Within r²SCAN, LiErW2O8 [P2/c] is found to have a Pugh's ratio B/G of 2.44, a speed of sound (longitudinal) of 4.41 km s⁻¹, a shear wave velocity of 2.27 km s⁻¹, a mean sound velocity vm of 2.54 km s⁻¹, a θD of 331 K and a minimal lattice thermal conductivity (k_min) of 0.95 W/(m K). Within r²SCAN+rVV10, orthorhombic I [Cmce, no. 64] is found to have a Pugh's ratio B/G of 1.54, a speed of sound (longitudinal) of 2.27 km s⁻¹, a shear wave velocity of 1.34 km s⁻¹, a mean sound velocity vm of 1.48 km s⁻¹, a θD of 129 K and a minimal lattice thermal conductivity (k_min) of 0.23 W/(m K). Measurements on it find a Debye temperature of 106 K (calorimetric, fitted to heat capacity curve). SrLaAg₂ [Fm3̄m, no. 225] was studied in r²SCAN (remark: metallic, and in good metals electrons carry most of the heat), where its Pugh's ratio B/G equals 2.32, its speed of sound (longitudinal) equals 3.29 km s⁻¹, its shear wave velocity equals 1.72 km s⁻¹, its mean sound velocity vm equals 1.93 km s⁻¹, its θD equals 188 K and its minimal lattice thermal conductivity (k_min) equals 0.40 W/(m K). LiSn(NH₂)₃ [P2₁/c, no. 14] was studied in r²SCAN+rVV10, where its Pugh's ratio B/G equals 2.16, its speed of sound (longitudinal) equals 2.95 km s⁻¹, its shear wave velocity equals 1.58 km s⁻¹, its mean sound velocity vm equals 1.76 km s⁻¹, its θD equals 240 K and its minimal lattice thermal conductivity (k_min) equals 0.71 W/(m K). La3Y4 [I4/mmm] was studied in r²SCAN (remark: metallic, and in good metals electrons carry most of the heat), where its Pugh's ratio B/G equals 1.40, its speed of sound (longitudinal) equals 3.48 km s⁻¹, its shear wave velocity equals 2.10 km s⁻¹, its mean sound velocity vm equals 2.32 km s⁻¹, its θD equals 210 K and its minimal lattice thermal conductivity (k_min) equals 0.39 W/(m K). Within r²SCAN, Ba6Sn2P [P21/c] is found to have a Pugh's ratio B/G of 1.86, a speed of sound (longitudinal) of 2.57 km s⁻¹, a shear wave velocity of 1.44 km s⁻¹, a mean sound velocity vm of 1.60 km s⁻¹, a θD of 132 K and a minimal lattice thermal conductivity (k_min) of 0.23 W/(m K). Within r²SCAN, NaCuO [I4/mmm] is found to have a Pugh's ratio B/G of 2.14, a speed of sound (longitudinal) of 4.73 km s⁻¹, a shear wave velocity of 2.54 km s⁻¹, a mean sound velocity vm of 2.83 km s⁻¹, a θD of 343 K and a minimal lattice thermal conductivity (k_min) of 0.90 W/(m K). Mn₂VGe [P4/mmm, no. 123] was studied in r²SCAN (remark: metallic, and in good metals electrons carry most of the heat), where its Pugh's ratio B/G equals 1.55, its speed of sound (longitudinal) equals 5.05 km s⁻¹, its shear wave velocity equals 2.97 km s⁻¹, its mean sound velocity vm equals 3.30 km s⁻¹, its θD equals 406 K and its minimal lattice thermal conductivity (k_min) equals 1.0 W/(m K). Ca₃CuIrO₆ [C2/c, no. 15] was studied in r²SCAN, where its Pugh's ratio B/G equals 2.26, its speed of sound (longitudinal) equals 5.69 km s⁻¹, its shear wave velocity equals 3.00 km s⁻¹, its mean sound velocity vm equals 3.36 km s⁻¹, its θD equals 433 K and its minimal lattice thermal conductivity (k_min) equals 1.2 W/(m K). YRhGe₃ [I4mm, no. 107] was studied in r²SCAN (remark: metallic, and in good metals electrons carry most of the heat), where its Pugh's ratio B/G equals 2.73, its speed of sound (longitudinal) equals 4.76 km s⁻¹, its shear wave velocity equals 2.36 km s⁻¹, its mean sound velocity vm equals 2.65 km s⁻¹, its θD equals 296 K and its minimal lattice thermal conductivity (k_min) equals 0.74 W/(m K). Within r²SCAN, Ta₄MnSi [P4/mcc, no. 124] (remark: metallic, and in good metals electrons carry most of the heat) is found to have a Pugh's ratio B/G of 1.83, a speed of sound (longitudinal) of 5.11 km s⁻¹, a shear wave velocity of 2.87 km s⁻¹, a mean sound velocity vm of 3.20 km s⁻¹, a θD of 376 K and a minimal lattice thermal conductivity (k_min) of 0.94 W/(m K). DyAgSi [P6̄2m, no. 189] was studied in r²SCAN (remark: metallic, and in good metals electrons carry most of the heat), where its Pugh's ratio B/G equals 1.61, its speed of sound (longitudinal) equals 4.60 km s⁻¹, its shear wave velocity equals 2.68 km s⁻¹, its mean sound velocity vm equals 2.98 km s⁻¹, its θD equals 328 K and its minimal lattice thermal conductivity (k_min) equals 0.76 W/(m K). Within r²SCAN, LiMg4V3O12 [I-42d] is found to have a Pugh's ratio B/G of 2.09, a speed of sound (longitudinal) of 7.52 km s⁻¹, a shear wave velocity of 4.06 km s⁻¹, a mean sound velocity vm of 4.53 km s⁻¹, a θD of 605 K and a minimal lattice thermal conductivity (k_min) of 1.8 W/(m K). Within r²SCAN, Cu₄AuZn₅ [P4/mmm, no. 123] (remark: metallic, and in good metals electrons carry most of the heat) is found to have a Pugh's ratio B/G of 3.66, a speed of sound (longitudinal) of 4.33 km s⁻¹, a shear wave velocity of 1.94 km s⁻¹, a mean sound velocity vm of 2.18 km s⁻¹, a θD of 276 K and a minimal lattice thermal conductivity (k_min) of 0.82 W/(m K). Within r²SCAN+rVV10, YSb₂ [Cmce, no. 64] (remark: metallic, and in good metals electrons carry most of the heat) is found to have a Pugh's ratio B/G of 1.89, a speed of sound (longitudinal) of 4.10 km s⁻¹, a shear wave velocity of 2.28 km s⁻¹, a mean sound velocity vm of 2.54 km s⁻¹, a θD of 250 K and a minimal lattice thermal conductivity (k_min) of 0.53 W/(m K). Ca₂Pd₂Ga [Immm, no. 71] was studied in r²SCAN (remark: metallic, and in good metals electrons carry most of the heat), where its Pugh's ratio B/G equals 2.32, its speed of sound (longitudinal) equals 4.38 km s⁻¹, its shear wave velocity equals 2.29 km s⁻¹, its mean sound velocity vm equals 2.56 km s⁻¹, its θD equals 274 K and its minimal lattice thermal conductivity (k_min) equals 0.64 W/(m K). CaHI [P4/nmm] was studied in r²SCAN+rVV10, where its Pugh's ratio B/G equals 1.42, its speed of sound (longitudinal) equals 3.47 km s⁻¹, its shear wave velocity equals 2.09 km s⁻¹, its mean sound velocity vm equals 2.31 km s⁻¹, its θD equals 240 K and its minimal lattice thermal conductivity (k_min) equals 0.52 W/(m K). La₂Ru₂Ge₂C [C2/m, no. 12] was studied in r²SCAN (remark: metallic, and in good metals electrons carry most of the heat), where its Pugh's ratio B/G equals 2.08, its speed of sound (longitudinal) equals 4.60 km s⁻¹, its shear wave velocity equals 2.49 km s⁻¹, its mean sound velocity vm equals 2.78 km s⁻¹, its θD equals 306 K and its minimal lattice thermal conductivity (k_min) equals 0.73 W/(m K). Within r²SCAN+rVV10, CrMo₂Se₄S₂ [Pc, no. 7] (remark: metallic, and in good metals electrons carry most of the heat) is found to have a Pugh's ratio B/G of 1.50, a speed of sound (longitudinal) of 3.95 km s⁻¹, a shear wave velocity of 2.35 km s⁻¹, a mean sound velocity vm of 2.60 km s⁻¹, a θD of 288 K and a minimal lattice thermal conductivity (k_min) of 0.67 W/(m K). Ho₂Te₃ [Fddd, no. 70] was studied in r²SCAN+rVV10, where its Pugh's ratio B/G equals 1.50, its speed of sound (longitudinal) equals 3.17 km s⁻¹, its shear wave velocity equals 1.88 km s⁻¹, its mean sound velocity vm equals 2.09 km s⁻¹, its θD equals 192 K and its minimal lattice thermal conductivity (k_min) equals 0.37 W/(m K). Mg₂Ag [I4/mmm, no. 139] was studied in r²SCAN (remark: metallic, and in good metals electrons carry most of the heat), where its Pugh's ratio B/G equals 1.83, its speed of sound (longitudinal) equals 4.62 km s⁻¹, its shear wave velocity equals 2.60 km s⁻¹, its mean sound velocity vm equals 2.89 km s⁻¹, its θD equals 321 K and its minimal lattice thermal conductivity (k_min) equals 0.76 W/(m K). KV3O8 [P21/m] was studied in r²SCAN, where its Pugh's ratio B/G equals 2.16, its speed of sound (longitudinal) equals 3.77 km s⁻¹, its shear wave velocity equals 2.02 km s⁻¹, its mean sound velocity vm equals 2.25 km s⁻¹, its θD equals 283 K and its minimal lattice thermal conductivity (k_min) equals 0.77 W/(m K). Within r²SCAN+U, AlV3O6 [C2] is found to have a Pugh's ratio B/G of 2.09, a speed of sound (longitudinal) of 7.68 km s⁻¹, a shear wave velocity of 4.15 km s⁻¹, a mean sound velocity vm of 4.63 km s⁻¹, a θD of 627 K and a minimal lattice thermal conductivity (k_min) of 1.8 W/(m K). KCrF₃ [P4/mmm, no. 123] was studied in r²SCAN+U, where its Pugh's ratio B/G equals 2.56, its speed of sound (longitudinal) equals 5.61 km s⁻¹, its shear wave velocity equals 2.84 km s⁻¹, its mean sound velocity vm equals 3.19 km s⁻¹, its θD equals 389 K and its minimal lattice thermal conductivity (k_min) equals 1.1 W/(m K).